We ran r²SCAN on Sn6SSe2Te3 in C2/m and found that its unit cell volume (Z = 2) is 700.3 Å³. We ran r²SCAN on CaCN2 in R-3m and found that its unit cell volume (hexagonal axes) is 174.7 Å³ and its number of atoms in the cell is 12. We ran r²SCAN on BaGe2NbN5 in P212121 and found that its unit cell volume (36 atoms) is 577.1 Å³. We ran r2SCAN+U on melilite-type Ba2MgGe2O7 and found that its unit cell volume is 391.2 Å³, its number of formula units Z is 2 and its volume per atom is 16.30 Å³. When BaCa2SeO6 in R-3 is calculated with HSE06, the unit cell volume (hexagonal axes, Z = 3) is 424.4 Å³. When InTa4S8 in P63/mmc is calculated with r²SCAN, the unit cell volume (26 atoms) is 616.7 Å³. When Cd5ZnS2Se4 in P31m is calculated with PBEsol, the unit cell volume (Z = 1) is 312.4 Å³. We ran CHGNet 0.3.0 (machine-learned potential) on Sr6AsN in C2/m and found that its unit cell volume is 650.9 Å³ and its number of atoms in the cell is 16. We ran PET-OMat-S+D3(BJ) (machine-learned potential) on W2SSe3 in Pmm2 and found that its unit cell volume is 232.8 Å³ and its number of formula units Z is 2. We ran r²SCAN on SiGe in P63/mmc and found that its unit cell volume is 71.43 Å³ and its number of formula units Z is 2. When BaZr2Ru3PtAl2 in P4/nmm is calculated with r²SCAN, the unit cell volume (Z = 2) is 353.9 Å³. When IrGe in P213 is calculated with MS1, the unit cell volume is 113.9 Å³ and the number of atoms in the cell is 8. We ran r2SCANh on Fr2MoAgBr6 in Fm-3m and found that its unit cell volume is 1325 Å³, its number of formula units Z is 4 and its volume per atom is 33.12 Å³. We ran r2SCAN+rVV10 on CuAu-ordered InGaSb2 and found that its unit cell volume is 126.4 Å³ and its number of atoms in the cell is 4. When Li3Tb5Te8 in R-3m is calculated with r2SCAN+rVV10, the unit cell volume (hexagonal axes, Z = 3) is 1368 Å³. When Ta2Ni in I4/mmm is calculated with vdW-DF-C09, the unit cell volume is 91.45 Å³, the number of formula units Z is 2 and the volume per atom is 15.24 Å³. When K2PdBr6 in I4/m is calculated with r2SCAN+rVV10, the unit cell volume (18 atoms) is 523.4 Å³. We ran SevenNet-0 (machine-learned potential) on K2ReI6 in Fm-3m and found that its unit cell volume is 1492 Å³ and its number of formula units Z is 4. We ran PBEsol on Sn2Ge3 in Imma and found that its unit cell volume is 549.5 Å³, its number of atoms in the cell is 20 and its volume per atom is 27.48 Å³. We ran r²SCAN on NbRuP in Pnma and found that its unit cell volume is 169.1 Å³, its number of formula units Z is 4 and its volume per atom is 14.09 Å³. When Cd5S4Se in Cm is calculated with Stillinger-Weber (force field), the unit cell volume (20 atoms) is 507.7 Å³. We ran r²SCAN on Pb6SSe5 in C2/m and found that its unit cell volume is 695.9 Å³, its number of formula units Z is 2 and its volume per atom is 28.99 Å³. We ran PBE on Mo4FeCoB4 in P4/m and found that its unit cell volume is 104.2 Å³ and its number of formula units Z is 1. We ran r2SCAN+rVV10 on Sr2CuGaO3S in P4/nmm and found that its unit cell volume (Z = 2) is 231.5 Å³ and its volume per atom is 14.47 Å³. We ran LDA on CaGe2 in P6/mmm and found that its unit cell volume (Z = 1) is 66.14 Å³. When NiAl2 in I4/mcm is calculated with WC, the unit cell volume (Z = 4) is 164.4 Å³. We ran PBEsol on Ta4VB6 in Cmmm and found that its unit cell volume is 225.5 Å³ and its number of atoms in the cell is 22. When LaTiNbO6 in P3 is calculated with r²SCAN, the unit cell volume is 121.9 Å³, the number of atoms in the cell is 9 and the volume per atom is 13.54 Å³. We ran r2SCAN+SOC on Ir2CuPd in F222 and found that its unit cell volume is 219.7 Å³, its number of formula units Z is 4 and its volume per atom is 13.73 Å³. We ran r²SCAN on CaLa2Al in Cmcm and found that its unit cell volume is 499.0 Å³, its number of formula units Z is 4 and its volume per atom is 31.19 Å³. We ran PBEsol on Hf2Zr2CN3 in R-3m and found that its unit cell volume (hexagonal axes) is 283.2 Å³ and its number of atoms in the cell is 24. We ran r²SCAN on Ca3Zn in Pm-3m and found that its unit cell volume (4 atoms) is 129.7 Å³ and its volume per atom is 32.42 Å³.